DFT results

DFT-r2SCAN gives K2IrAgH6 (space group No. 164) an average partial charge on potassium by Bader partitioning of 0.83 e, an average partial charge on iridium by Bader partitioning of 0.09 e, an average partial charge on silver by Bader partitioning of 0.22 e and an average partial charge on hydrogen by Bader partitioning of -0.33 e. PBE0 gives an O interstitial adjacent to a substitutional Si impurity at the Zr site in monoclinic ZrO2 a (+/0) level relative to the valence band maximum of 1.68 eV and a (0/2-) level relative to the valence band maximum of 2.77 eV. DFT-r2SCAN predicts that Sr5Ir6O18 (space group No. 204) has an unscreened free-carrier plasma energy ħω_p of 0.84 eV, a lowest plasmon frequency of 23.99 eV, a solar absorptance of an opaque sample of 73 %, a luminous transmittance of a 10 nm thick film of 81 % and an average imaginary part of the interband relative permittivity (800–2500 nm) of 11. DFT-r2SCAN predicts that the (10-10) facet of Ba3FeN3 (space group No. 176) (terminated by Ba over N) has a site-projected magnetic moment of the outermost Fe atoms of 1.51 μ_B. DFT-r2SCAN predicts that PdGeSe (space group Pca21) has an ε′(633 nm) of 18 and an imaginary part of the dielectric constant at a wavelength of 633 nm of 31. PBEsol+D3(BJ) gives demicheleite-(I) (BiSI) an orientationally averaged effective hole mass (harmonic average) of 0.934 m₀. DFT-r2SCAN gives Ti3VGe2C2 (space group No. 156) an atomic volume of 12.9 Å^3/atom. DFT-r2SCAN predicts that Na5Np3O12 (space group P-62m) has an atomic volume of 13.7 Å^3/atom. DFT-r2SCAN gives SrGeTeO6 (space group P312) (at 300 K) a frequency at which the normalised accumulated lattice thermal conductivity reaches 50% of 79 cm⁻¹ and a frequency at which the normalised accumulated lattice thermal conductivity reaches 90% of 238 cm⁻¹. AM05 gives B2 CoAl (space group No. 221) an atomic volume of 11.2 Å^3/atom. DD-RSH-CAM predicts that a substitutional Cr impurity at the Sb site in rhombohedral SbI3 (space group No. 148) has a (0/-) level relative to the valence band maximum of 0.74 eV and a (0/-) level's depth below the conduction band minimum of 2.19 eV. DFT-HSE06 predicts that HfNiP (space group P-6m2) has a theoretical band gap of 0.00 eV. DFT-HSE06 predicts that Tb(CH3ON)2(HCO2)3 (space group No. 5) (remark: 4f levels left out) has a theoretical band gap of 6.46 eV. DFT-r2SCAN gives Sc6PdAg5 (space group No. 65) an unscreened free-carrier plasma energy ħω_p of 4.72 eV, a lowest principal unscreened plasma frequency of 4.44 eV, a lowest plasmon frequency of 11.26 eV, a −ε_1/ε_2 at 633 nm of 0.48, a solar absorptance of an opaque sample of 40 % and a luminous transmittance of a 10 nm thick film of 55 %. DFT-HSE06 gives the (100) facet of BiF5 (space group No. 87) (terminated by F over F, from the bulk band edges) a surface EA of 8.09 eV. DFT-r2SCAN predicts that CaNiZnSi2 (space group I-4m2) has a DOS at E_F of 0.34 per eV per atom. rVV10 predicts that β-GaSe (+1% biaxial strain in the (10-10) plane) has a wavenumber of the lowest-lying optical phonon at the Brillouin zone centre (negative if imaginary) of 14.97 cm⁻¹. DFT-r2SCAN predicts that ScHf2Pd4Si4 (space group No. 71) has a Sc 3d partial density of states at the Fermi level per eV per Sc atom of 1.11, a Hf 5d partial density of states at the Fermi level per eV per Hf atom of 0.56, a Pd 4d partial density of states at the Fermi level per eV per Pd atom of 0.33 and a Si 3p partial density of states at the Fermi level per eV per Si atom of 0.32. DFT-r2SCAN gives a neutral V vacancy in YBiV2O8 (space group I-4m2) (site 2b at 0 0 0.5, V-rich) an unrelaxed formation energy E_f of 16.76 eV and a change in net magnetisation of 1 μ_B. DFT-r2SCAN predicts that Ra2CaReO6 (space group No. 225) has an on-site magnetic moment m_Re of 0.46 μ_B. DFT-r2SCAN gives BaTi2PdAs4 (space group No. 2) a density ρ of 6.22 g/cm3, an energy above the lowest-energy combination of other phases of 49 meV/atom, an E_coh of 4.32 eV/atom and a DOS(E_F) of 0.49 per eV per atom. the Boltzmann equation for a metal (on r2SCAN's electron-phonon coupling, with PBEsol's spin-orbit correction) gives Cu3Ti-type Cu3Sn a r2SCAN electron mean free path at 300 K, including any spin-orbit correction of 16.0 nm, an electron-phonon resistivity ρ_e-ph at T = 300 K of 6.39 μΩ cm, a r2SCAN square-wire resistivity ρ (w = 8 nm, T = 300 K, any SOC correction included) of 15.9 μΩ cm, a τ_Drude (300 K, r2SCAN, SOC-corrected where applicable) of 13.9 fs, a resistivity along the most resistive direction divided by that along the least resistive (r²SCAN, any spin-orbit correction included) of 1.31 and an electrical resistivity due to phonon scattering at 300 K in the direction of highest conductivity (r²SCAN plus any spin-orbit coupling correction) of 5.58 μΩ cm. Experiment gives Cu3Sn (ε, orthorhombic, Cmcm) a resistivity of 8.8 μΩ cm. r2SCAN + spin-orbit coupling gives FeSn2 (space group No. 70) an anisotropy constant K of 0.20 MJ/m³, a magnetic anisotropy ΔE of 0.073 meV per magnetic atom, an anisotropy field B_a of 1.1 T, a magnetic hardness parameter √(K/(μ₀M_s²)) of 1.08, a theoretical limit of the magnetic energy product (BH)_max of 42 kJ/m³ and a spin-only magnetisation of 0.46 T. r2SCAN+rVV10 predicts that K2Cd3SnP4 (space group No. 8) has a D(E_F) with spin-orbit interaction of 0.03 per eV per atom.